According to HSE06, CaHgF4 (space group Cmmm) has a volume of the conventional unit cell (12 atoms) of 197.9 Å³.

According to PBEsol, In1 Pd2 Zn1 (space group P63/mmc) has a volume of the conventional unit cell (Z = 2) of 136.2 Å³.